HfZrPt6 in P63/mmc by r2SCAN -> average Bader volume of Hf 11.5 Å³, average Bader volume of Zr 11.4 Å³, average Bader volume of Pt 17.8 Å³
LiAgIn2S4 in I-4, in the LiAgGa2S4 lattice by r2SCAN -> lowest zone-center optical phonon frequency (negative if imaginary) 27.53 cm-1, average ε_∞ 5.604, n_∞ (orientational average) 2.367, extraordinary minus ordinary refractive index -0.043
Fe4Ni7Rh in P-1 by r2SCAN -> shear modulus G 84.6 GPa, modulus of elasticity 222 GPa, Poisson's coefficient ν 0.31, theoretical density 8.99 g/cm³, B 199 GPa, universal anisotropic index 1.3
Co3Ni2Ag in P-6m2 by EAM (force field) -> lowest zone-center optical phonon frequency (negative if imaginary) 45.51 cm-1